DFT results

* Ca6ZnGa in I4/mmm: DFT (r2SCAN) Ca 3d partial density of states at the Fermi level per eV per Ca atom 0.52, Zn 3d partial density of states at the Fermi level per eV per Zn atom 0.007, Ga 4s partial density of states at the Fermi level per eV per Ga atom 0.030, Ga 4p partial density of states at the Fermi level per eV per Ga atom 0.58
* Mg4HfPt5 in P4/mmm: DFT (r2SCAN) Hf 5d partial density of states at the Fermi level per eV per Hf atom 0.70, Pt 5d partial density of states at the Fermi level per eV per Pt atom 0.28
* Sr2PdZn4Ga3 in P-4m2: DFT (r2SCAN) Sr 4d partial density of states at the Fermi level per eV per Sr atom 0.44, Pd 4d partial density of states at the Fermi level per eV per Pd atom 0.23, Zn 3d partial density of states at the Fermi level per eV per Zn atom 0.013, Ga 4s partial density of states at the Fermi level per eV per Ga atom 0.039, Ga 4p partial density of states at the Fermi level per eV per Ga atom 0.58
* La2RhSn8 in P4/mmm: DFT (r2SCAN) La 5d partial density of states at the Fermi level per eV per La atom 0.26, La 4f partial density of states at the Fermi level per eV per La atom 0.15, Rh 4d partial density of states at the Fermi level per eV per Rh atom 0.24, Sn 5s partial density of states at the Fermi level per eV per Sn atom 0.055, Sn 5p partial density of states at the Fermi level per eV per Sn atom 0.24
* Ca5In4Ga in P4/mmm: DFT (r2SCAN) Ca 3d partial density of states at the Fermi level per eV per Ca atom 0.31, In 5s partial density of states at the Fermi level per eV per In atom 0.045, In 5p partial density of states at the Fermi level per eV per In atom 0.47, Ga 4s partial density of states at the Fermi level per eV per Ga atom 0.042, Ga 4p partial density of states at the Fermi level per eV per Ga atom 0.50
* ZrAgAl2 in P4/mmm: DFT (r2SCAN) Zr 4d partial density of states at the Fermi level per eV per Zr atom 0.83, Ag 4d partial density of states at the Fermi level per eV per Ag atom 0.071, Al 3p partial density of states at the Fermi level per eV per Al atom 0.18
* Pd6CuAs in I4/mmm: DFT (r2SCAN) Pd 4d partial density of states at the Fermi level per eV per Pd atom 0.51, Cu 3d partial density of states at the Fermi level per eV per Cu atom 0.11, As 4s partial density of states at the Fermi level per eV per As atom 0.10, As 4p partial density of states at the Fermi level per eV per As atom 0.39
* Pr10C4Br15 in P-1: r2SCAN+rVV10 Pr 5d partial density of states at the Fermi level per eV per Pr atom 0.28, C 2p partial density of states at the Fermi level per eV per C atom 0.006, Br 4p partial density of states at the Fermi level per eV per Br atom 0.025
* YZn3Ga in I4mm: DFT (r2SCAN) Y 4d partial density of states at the Fermi level per eV per Y atom 0.83, Zn 3d partial density of states at the Fermi level per eV per Zn atom 0.010, Ga 4s partial density of states at the Fermi level per eV per Ga atom 0.029, Ga 4p partial density of states at the Fermi level per eV per Ga atom 0.25
* La4Co2Ag5 in P2/m: DFT (r2SCAN) La 5d partial density of states at the Fermi level per eV per La atom 0.97, La 4f partial density of states at the Fermi level per eV per La atom 0.099, Co 3d partial density of states at the Fermi level per eV per Co atom 0.82, Ag 4d partial density of states at the Fermi level per eV per Ag atom 0.038
* CeAl4 in I4/mmm: DFT (r2SCAN) Ce 5d partial density of states at the Fermi level per eV per Ce atom 0.88, Ce 4f partial density of states at the Fermi level per eV per Ce atom 1.27, Al 3p partial density of states at the Fermi level per eV per Al atom 0.25
* V2W3Mo2 in C2/m: DFT (r2SCAN) V 3d partial density of states at the Fermi level per eV per V atom 0.57, W 5d partial density of states at the Fermi level per eV per W atom 0.29, Mo 4d partial density of states at the Fermi level per eV per Mo atom 0.30
* La2AuZn4Si3 in P-4m2: DFT (r2SCAN) La 5d partial density of states at the Fermi level per eV per La atom 0.47, La 4f partial density of states at the Fermi level per eV per La atom 0.066, Au 5d partial density of states at the Fermi level per eV per Au atom 0.066, Zn 3d partial density of states at the Fermi level per eV per Zn atom 0.008, Si 3p partial density of states at the Fermi level per eV per Si atom 0.15
* Ba2Pd5Si4 in Cmce: DFT (r2SCAN) Ba 5d partial density of states at the Fermi level per eV per Ba atom 0.44, Pd 4d partial density of states at the Fermi level per eV per Pd atom 0.19, Si 3p partial density of states at the Fermi level per eV per Si atom 0.36
* La4AsNSe2 in P2/m: r2SCAN+rVV10 La 5d partial density of states at the Fermi level per eV per La atom 0.57, La 4f partial density of states at the Fermi level per eV per La atom 0.086, As 4s partial density of states at the Fermi level per eV per As atom 0.002, As 4p partial density of states at the Fermi level per eV per As atom 0.078, N 2p partial density of states at the Fermi level per eV per N atom 0.040, Se 4p partial density of states at the Fermi level per eV per Se atom 0.063
* ScZr2NbZn8 in R3m: DFT (r2SCAN) Sc 3d partial density of states at the Fermi level per eV per Sc atom 0.80, Zr 4d partial density of states at the Fermi level per eV per Zr atom 0.89, Nb 4d partial density of states at the Fermi level per eV per Nb atom 1.05, Zn 3d partial density of states at the Fermi level per eV per Zn atom 0.011
* MnCu4Au in Pmmm: DFT (r2SCAN) Mn 3d partial density of states at the Fermi level per eV per Mn atom 0.40, Cu 3d partial density of states at the Fermi level per eV per Cu atom 0.088, Au 5d partial density of states at the Fermi level per eV per Au atom 0.097
* TiFeCoNi in Pmmm: DFT (r2SCAN) Ti 3d partial density of states at the Fermi level per eV per Ti atom 0.42, Fe 3d partial density of states at the Fermi level per eV per Fe atom 0.73, Co 3d partial density of states at the Fermi level per eV per Co atom 0.48, Ni 3d partial density of states at the Fermi level per eV per Ni atom 0.27
* La4CuAl3 in P4/mmm: DFT (r2SCAN) La 5d partial density of states at the Fermi level per eV per La atom 0.72, La 4f partial density of states at the Fermi level per eV per La atom 0.088, Cu 3d partial density of states at the Fermi level per eV per Cu atom 0.13, Al 3p partial density of states at the Fermi level per eV per Al atom 0.34
* Ti3NiRhIrGa3 in P-6: DFT (r2SCAN) Ti 3d partial density of states at the Fermi level per eV per Ti atom 0.30, Ni 3d partial density of states at the Fermi level per eV per Ni atom 0.24, Rh 4d partial density of states at the Fermi level per eV per Rh atom 0.077, Ir 5d partial density of states at the Fermi level per eV per Ir atom 0.065, Ga 4s partial density of states at the Fermi level per eV per Ga atom 0.007, Ga 4p partial density of states at the Fermi level per eV per Ga atom 0.11
* V2Al5 in P4/mbm: DFT (r2SCAN) V 3d partial density of states at the Fermi level per eV per V atom 0.52, Al 3p partial density of states at the Fermi level per eV per Al atom 0.17
* PdPtTe3 in R-3m: r2SCAN+rVV10 Pd 4d partial density of states at the Fermi level per eV per Pd atom 0.25, Pt 5d partial density of states at the Fermi level per eV per Pt atom 0.13, Te 5s partial density of states at the Fermi level per eV per Te atom 0.020, Te 5p partial density of states at the Fermi level per eV per Te atom 0.34
* Tm15S22 in C2/m: DFT (r2SCAN) Tm 5d partial density of states at the Fermi level per eV per Tm atom 0.13, S 3p partial density of states at the Fermi level per eV per S atom 0.011
* Y2NbPt3Si4 in P-4m2: DFT (r2SCAN) Y 4d partial density of states at the Fermi level per eV per Y atom 0.35, Nb 4d partial density of states at the Fermi level per eV per Nb atom 1.16, Pt 5d partial density of states at the Fermi level per eV per Pt atom 0.18, Si 3p partial density of states at the Fermi level per eV per Si atom 0.16